[r2SCAN meta-GGA] PdRu2O4 (space group No. 14): volume per atom = 11.3 Å3/atom